We ran r2SCAN on α-SrCN2 (Pnma, orthorhombic) (T = 300 K) and found that its median heat-carrier speed is 2.3 km/s.

When PdSiS3 (C2/m, monoclinic) (T = 300 K) is calculated with r2SCAN+rVV10, the median v_g of heat-carrying phonons along the direction of lowest κ is 1.0 km/s and the median phonon lifetime (heat-carrying modes, minimum-κ direction) is 26 ps.

When K3ScSb2O6 (P-3m1, trigonal) (T = 300 K) is calculated with r2SCAN, the median v_g of heat-carrying phonons along the direction of lowest κ is 1.8 km/s and the median phonon lifetime (heat-carrying modes, minimum-κ direction) is 7.7 ps.

We ran r2SCAN on Cs2SnAs2O6 (P-3m1, trigonal) (T = 600 K) and found that its median v_g of heat-carrying phonons along the direction of lowest κ is 1.1 km/s and its median phonon lifetime (heat-carrying modes, minimum-κ direction) is 2.4 ps.

When HfZrS4 (C2/m) (at 300 K) is calculated with r2SCAN+rVV10, the κ-weighted median phonon group velocity for transport along the most conductive direction is 3.0 km/s and the τ_median of heat carriers along the axis of largest κ is 19 ps.

When BaRhIrO6 (P312, trigonal) (T = 300 K) is calculated with r2SCAN, the median v_g of heat-carrying phonons along the direction of lowest κ is 1.4 km/s and the median phonon lifetime (heat-carrying modes, minimum-κ direction) is 12 ps.

We ran r2SCAN on GaAl(PO4)2 (C2) (at 300 K) and found that its median heat-carrier speed is 2.9 km/s.

We ran r2SCAN on LaAs2P3 (P21/m, monoclinic) (T = 600 K) and found that its median v_g of heat-carrying phonons along the direction of lowest κ is 1.1 km/s and its median phonon lifetime (heat-carrying modes, minimum-κ direction) is 3.8 ps.

When Bi2MgSe4 (R-3m, rhombohedral) (T = 300 K) is calculated with r2SCAN+rVV10, the κ-weighted median phonon group velocity for transport along the most conductive direction is 1.3 km/s and the τ_median of heat carriers along the axis of largest κ is 9.9 ps.

We ran r2SCAN+rVV10 on AuInSe2 (I-42m) (at 300 K) and found that its median v_g of heat-carrying phonons along the direction of lowest κ is 1.1 km/s and its median phonon lifetime (heat-carrying modes, minimum-κ direction) is 36 ps.

We ran r2SCAN+rVV10 on Mg2SeBr2 (R-3m, rhombohedral) (T = 300 K) and found that its median v_g of heat-carrying phonons along the direction of lowest κ is 1.4 km/s and its median phonon lifetime (heat-carrying modes, minimum-κ direction) is 29 ps.

We ran r2SCAN+rVV10 on FeTa2S6 (Cm, monoclinic) (T = 300 K) and found that its median v_g of heat-carrying phonons along the direction of lowest κ is 1.4 km/s and its median phonon lifetime (heat-carrying modes, minimum-κ direction) is 110 ps.